PBEsol+DMFT predicts that Ni$_{4}$InGe$_{3}$ in Im-3m, no. 229 has an electronic specific-heat coefficient γ of 10.040 mJ/(mol K²).
r2SCAN predicts that AgBiOSe in P4/nmm, no. 129 has a vibrational entropy S$_{vib}$ at T = 50 K of 31.6 J/(mol K), a vibrational entropy S$_{vib}$ at T = 100 K of 70.4 J/(mol K), a vibrational entropy S$_{vib}$ at T = 200 K of 124.8 J/(mol K), a vibrational entropy S$_{vib}$ at T = 298 K of 160.8 J/(mol K), a vibrational entropy S$_{vib}$ at T = 600 K of 228.0 J/(mol K) and a vibrational entropy S$_{vib}$ at T = 1000 K of 278.4 J/(mol K).
r2SCAN gives Ca$_{2}$Pt$_{2}$Al in C2/c, no. 15 an E above hull of 0.0 meV per atom, an E$_{coh}$ per atom of 4.91 eV atom⁻¹, a D(E$_{F}$) of 0.33 per eV per atom, a band-structure Sommerfeld coefficient γ$_{band}$ of 3.85 mJ/(mol K²), a calculated density of 7.75 g/cm³ and a formation energy per atom including spin-orbit coupling of -1.062 eV atom⁻¹.
PBEsol+DMFT predicts that NdCo2B2 in I4/mmm has an electronic specific-heat coefficient γ of 4.780 mJ/(mol K²).
PBEsol+DMFT gives LaCoPb$_{6}$ in P4/mmm, no. 123 an electronic specific-heat coefficient γ of 23.328 mJ/(mol K²).
r2SCAN+rVV10 predicts that La$_{6}$Bi$_{2}$AsSe$_{3}$ in C2/m, no. 12 has an E above hull of 33 meV per atom, an E$_{coh}$ per atom of 5.34 eV atom⁻¹, a D(E$_{F}$) of 0.41 per eV per atom, a band-structure Sommerfeld coefficient γ$_{band}$ of 11.5 mJ/(mol K²), a calculated density of 6.97 g/cm³ and a formation energy per atom including spin-orbit coupling of -1.864 eV atom⁻¹.
r2SCAN predicts that Sr$_{4}$Pd$_{2}$Au in Cm, no. 8 has an E above hull of 20 meV per atom, an E$_{coh}$ per atom of 3.29 eV atom⁻¹, a D(E$_{F}$) of 0.38 per eV per atom, a band-structure Sommerfeld coefficient γ$_{band}$ of 6.30 mJ/(mol K²), a calculated density of 5.66 g/cm³ and a formation energy per atom including spin-orbit coupling of -0.597 eV atom⁻¹.
r2SCAN predicts that CrRu$_{4}$Ga$_{3}$ in I4/mmm, no. 139 has an E above hull of 2 meV per atom, an E$_{coh}$ per atom of 4.92 eV atom⁻¹, a D(E$_{F}$) of 0.82 per eV per atom, a band-structure Sommerfeld coefficient γ$_{band}$ of 15.36 mJ/(mol K²) and a calculated density of 10.27 g/cm³.
PBEsol gives wurtzite-derived Mg$_{2}$SbN$_{3}$ a lowest q = 0 optical phonon frequency ν$_{opt}$ (minus sign if imaginary) of 132.4 cm^-1, an α$_{V}$/3 (300 K) of 5.119 10⁻⁶/K, an overall Grueneisen parameter (T = 300 K) of 0.835, a C$_{p}$(300 K) of 109.50 J/(mol K) and an entropy at 298.15 K of 98.34 J/(mol K).
r2SCAN gives Ti6PdGe in Pm-3 an E above hull of 21 meV per atom, an E$_{coh}$ per atom of 4.91 eV atom⁻¹, a D(E$_{F}$) of 1.07 per eV per atom, a band-structure Sommerfeld coefficient γ$_{band}$ of 20.24 mJ/(mol K²) and a calculated density of 6.05 g/cm³.
r2SCAN predicts that Cu$_{2}$NiTe$_{4}$ in Imma, no. 74 has an E above hull of 65 meV per atom, an E$_{coh}$ per atom of 3.16 eV atom⁻¹, a D(E$_{F}$) of 0.64 per eV per atom, a band-structure Sommerfeld coefficient γ$_{band}$ of 10.57 mJ/(mol K²), a calculated density of 7.10 g/cm³ and a formation energy per atom including spin-orbit coupling of -0.085 eV atom⁻¹.
r2SCAN+rVV10 gives SrAg2SnSe2S2 in C2 a vibrational entropy S$_{vib}$ at T = 50 K of 66.4 J/(mol K), a vibrational entropy S$_{vib}$ at T = 100 K of 148.8 J/(mol K), a vibrational entropy S$_{vib}$ at T = 200 K of 263.2 J/(mol K), a vibrational entropy S$_{vib}$ at T = 298 K of 336.8 J/(mol K), a vibrational entropy S$_{vib}$ at T = 600 K of 472.8 J/(mol K) and a vibrational entropy S$_{vib}$ at T = 1000 K of 573.6 J/(mol K).
r2SCAN predicts that Mn$_{3}$RuIr$_{12}$ in P4/mmm, no. 123 has an E above hull of 10 meV per atom, an E$_{coh}$ per atom of 6.53 eV atom⁻¹, a D(E$_{F}$) of 0.80 per eV per atom, a band-structure Sommerfeld coefficient γ$_{band}$ of 30.1 mJ/(mol K²), a calculated density of 19.12 g/cm³ and a formation energy per atom including spin-orbit coupling of -0.197 eV atom⁻¹.
r2SCAN gives MgTi$_{5}$ in P-6m2, no. 187 an E above hull of 73 meV per atom, an E$_{coh}$ per atom of 4.12 eV atom⁻¹, a D(E$_{F}$) of 0.73 per eV per atom, a band-structure Sommerfeld coefficient γ$_{band}$ of 10.38 mJ/(mol K²) and a calculated density of 4.05 g/cm³.
PBEsol+DMFT gives Mg3Pt6Co2Ni in C2/m an electronic specific-heat coefficient γ of 149.0 mJ/(mol K²).
r2SCAN predicts that IrPdAl$_{2}$ in Fm-3m, no. 225 has an E above hull of 68 meV per atom, an E$_{coh}$ per atom of 5.52 eV atom⁻¹, a D(E$_{F}$) of 0.40 per eV per atom, a band-structure Sommerfeld coefficient γ$_{band}$ of 3.80 mJ/(mol K²), a calculated density of 10.56 g/cm³ and a formation energy per atom including spin-orbit coupling of -0.897 eV atom⁻¹.
r2SCAN predicts that Ti3Pd4Sn in Pmma has an E above hull of 89 meV per atom, an E$_{coh}$ per atom of 4.75 eV atom⁻¹, a D(E$_{F}$) of 0.82 per eV per atom, a band-structure Sommerfeld coefficient γ$_{band}$ of 15.52 mJ/(mol K²), a calculated density of 8.89 g/cm³ and a formation energy per atom including spin-orbit coupling of -0.531 eV atom⁻¹.
PBEsol+DMFT gives the (10-10) surface of W2Fe3P in P63/mmc (4.1 Å film) an electronic specific-heat coefficient γ of 84.06 mJ/(mol K²).
r2SCAN+rVV10, harmonic, at constant volume predicts that ZnGa$_{3}$Ge$_{2}$As$_{3}$Te in P-3m1, no. 164 has a harmonic heat capacity at 298 K by r2SCAN of 234 J/(mol K).
PET-OMAD-S (machine-learned potential) gives InGa$_{2}$As$_{3}$ in Imm2, no. 44 a lowest q = 0 optical phonon frequency ν$_{opt}$ (minus sign if imaginary) of 53.34 cm^-1, an α$_{V}$/3 (300 K) of 6.205 10⁻⁶/K, an overall Grueneisen parameter (T = 300 K) of 0.687, a C$_{p}$(300 K) of 141.72 J/(mol K) and an entropy at 298.15 K of 217.38 J/(mol K).
r2SCAN gives Cu$_{3}$Si in Pmm2, no. 25 an E above hull of 75 meV per atom, an E$_{coh}$ per atom of 4.09 eV atom⁻¹, a D(E$_{F}$) of 0.26 per eV per atom, a band-structure Sommerfeld coefficient γ$_{band}$ of 2.40 mJ/(mol K²) and a calculated density of 7.76 g/cm³.
PBEsol+DMFT gives Zr$_{2}$Ti$_{4}$CuAgN$_{2}$ in I4/mmm, no. 139 an electronic specific-heat coefficient γ of 27.52 mJ/(mol K²).
r2SCAN predicts that Sc4SbPSe2 in P2/m has an E above hull of 58 meV per atom, an E$_{coh}$ per atom of 5.01 eV atom⁻¹, a D(E$_{F}$) of 0.46 per eV per atom, a band-structure Sommerfeld coefficient γ$_{band}$ of 8.64 mJ/(mol K²), a calculated density of 4.78 g/cm³ and a formation energy per atom including spin-orbit coupling of -1.619 eV atom⁻¹.
PBEsol+DMFT predicts that CoPt$_{2}$ in I4/mmm, no. 139 has an electronic specific-heat coefficient γ of 51.12 mJ/(mol K²).